Calculated properties

Formula & Space group & Functional & Spin moment of Co [μB] \\
\hline
Co2Al5 & P63/mmc & HSE06 & 0.00 \\